{"compound": "bcc vanadium metal", "system": "-1.5% uniaxial strain along [111]", "method": "PET-OMAD-S (machine-learned potential)", "energy relative to the unstrained structure [meV per atom]": -0.099, "uniaxial stress (+ tensile, − compressive) [GPa]": 0.110}
{"compound": "monoclinic BeF6InK", "space_group": "P2_1/m, No. 11", "method": "HSE06", "calculated Eg [eV]": 7.41}
{"compound": "PdPtCu2", "space_group": "P4/mmm", "method": "r²SCAN", "PDOS(EF) of palladium 4d orbitals per eV per atom of Pd": 0.56, "PDOS(EF) of platinum 5d orbitals per eV per atom of Pt": 0.85, "PDOS(EF) of copper 3d orbitals per eV per atom of Cu": 0.38}
{"compound": "monoclinic ordered Ta0.2Nb0.8Ru", "space_group": "P2/m, No. 10", "system": "+1.6% uniaxial strain along [001]", "method": "r²SCAN", "calculated Eg [eV]": 0.00}
{"compound": "pyrite-type GeN2", "space_group": "Pa-3, No. 205", "system": "Si substitutional on N", "method": "HSE06", "charge-state transition level (2+/+) referenced to the VBM [eV]": 0.09, "charge-state transition level (2+/+) under the CBM [eV]": 3.76, "charge-state transition level (+/0) referenced to the VBM [eV]": 0.66, "charge-state transition level (+/0) under the CBM [eV]": 3.20, "charge-state transition level (0/-) referenced to the VBM [eV]": 0.93, "charge-state transition level (0/-) under the CBM [eV]": 2.93}
{"compound": "α-NaFeO2-type CeKS2", "method": "r2SCAN+rVV10", "valence band effective density of states Nv at room temperature [cm⁻³]": 2.4e+21, "energy separation to the next valence band of the same spin [eV]": 2.14, "energy distance to the opposite-spin VBM [eV]": 2.09}
{"compound": "rhombohedral Ba2Hf7O16", "space_group": "R-3, No. 148", "method": "DD-RSH-CAM with spin-orbit coupling", "calculated excess of the smallest direct bandgap over the fundamental bandgap at the DD-RSH-CAM level [eV]": 0.23}
{"compound": "CeSnPN", "space_group": "R-3m", "method": "r2SCAN+rVV10", "volume per atom [A^3/atom]": 21.1}
{"compound": "monoclinic AsCdP", "space_group": "C2, No. 5", "method": "SCAN+rVV10", "D(E) averaged from about 0.2 eV below to about 0.2 eV above EF [states/eV per atom]": 0.273}
{"compound": "cubic LaZn(110)/cubic LuNiSb(110) stack", "method": "r2SCAN+rVV10", "shortest nearest-neighbor distance across the interface [Å]": 2.48, "interface dipole [eV]": -0.549}
{"compound": "trigonal Mo2NiO8Tl", "space_group": "P-3m1, No. 164", "method": "r2SCAN+U", "E_hull [meV per atom]": 94, "ρ [g cm⁻³]": 5.24, "formation enthalpy with spin-orbit coupling [eV/atom]": -1.575}
{"compound": "Ba2Pd2Ga", "space_group": "Immm", "method": "r²SCAN", "n(Ba 5p) per atom summed over filled states": 6.0, "occupied Ba 5p band center relative to the Fermi level [eV]": -13.95, "n(Pd 4d) per atom summed over filled states": 9.5, "occupied Pd 4d band center relative to the Fermi level [eV]": -2.85, "n(Ga 4s) per atom summed over filled states": 1.5, "occupied Ga 4s band center relative to the Fermi level [eV]": -6.01}
{"compound": "A15 PtV3", "space_group": "Pm-3n, No. 223", "system": "single Pt ↔ V site swap, charge: 0", "method": "r²SCAN", "formation energy of a close antisite pair [eV]": 0.80}
{"compound": "rhombohedral BLa2Pt6Zn", "space_group": "R-3m, No. 166", "method": "r²SCAN", "Fermi-level density of states [per eV per atom]": 0.28}
{"compound": "tetragonal ordered Ga0.5Al0.5Sb (100) surface", "space_group": "P-4m2, No. 115", "system": "terminated by AlSb over GaSb, from the bulk band edges", "method": "HSE06", "surface IP [eV]": 4.99}
{"compound": "trigonal O8RbScSe2", "space_group": "P-3, No. 147", "method": "HSE06", "calculated direct gap Eg^dir [eV]": 6.33, "calculated band-gap energy (incl. SOC) [eV]": 6.26}
{"compound": "triclinic BaF8FeSn2", "space_group": "P-1, No. 2", "method": "r2SCAN+U", "vibrational contribution to the free energy at 50 K [meV per atom]": 36, "vibrational contribution to the free energy at 100 K [meV per atom]": 33, "vibrational contribution to the free energy at 200 K [meV per atom]": 14, "vibrational contribution to the free energy at 298 K [meV per atom]": -14, "vibrational contribution to the free energy at 600 K [meV per atom]": -143, "vibrational contribution to the free energy at 1000 K [meV per atom]": -372}
{"compound": "monoclinic InO6PZn2", "space_group": "C2/c, No. 15", "system": "conduction-band electrons", "method": "r2SCAN with spin–orbit coupling", "peak thermoelectric power factor per relaxation time at room temperature [×10¹⁰ W/(m K² s)]": 2.4, "peak thermoelectric power factor per relaxation time at 600 K [×10¹⁰ W/(m K² s)]": 6.7, "peak thermoelectric power factor per relaxation time at 900 K [×10¹⁰ W/(m K² s)]": 12}
{"compound": "MoCo5", "space_group": "P-62m", "method": "PET-OMat-S (machine-learned potential)", "formation energy from the elements [eV/atom]": 0.03}
{"compound": "Rb2AgHgF6", "space_group": "Fm-3m", "method": "r²SCAN", "n(Rb 4p) per atom summed over filled states": 6.0, "occupied Rb 4p band center relative to the Fermi level [eV]": -9.57, "n(Ag 4d) per atom summed over filled states": 9.4, "occupied Ag 4d band center relative to the Fermi level [eV]": -2.66, "n(Hg 5d) per atom summed over filled states": 9.8, "occupied Hg 5d band center relative to the Fermi level [eV]": -5.31}
{"compound": "monoclinic AgNaSe4Y2", "space_group": "P2/m, No. 10", "method": "r2SCAN+rVV10", "calculated max. energy gap near EF [eV]": 1.889, "calculated occupied-unoccupied gap [eV]": 1.889}
{"compound": "amorphous silicon barium aluminum calcium oxynitride (Ba/(Si+Ba+Al+Ca) = 0.15, Al/(Si+Ba+Al+Ca) = 0.14, Ca/(Si+Ba+Al+Ca) = 0.09, N/(N+O) = 0.15)", "method": "r2SCAN with HSE06's shift", "remark": "a learned potential made the glass", "calculated Tauc-plot optical bandgap [eV]": 5.440, "refractive index at a wavelength of 633 nm": 1.659}
{"compound": "monoclinic Ba2In2Sn7", "space_group": "C2/m, No. 12", "method": "r²SCAN", "reflectance (λ = 450 nm) [%]": 60, "reflectance (λ = 550 nm) [%]": 58, "reflectance (λ = 633 nm) [%]": 59, "reflectance (λ = 650 nm) [%]": 59}
{"compound": "cubic CdEr3N", "space_group": "Pm-3m, No. 221", "method": "MACE-MPA-0 (machine-learned potential)", "volume per atom [A^3/atom]": 21.8}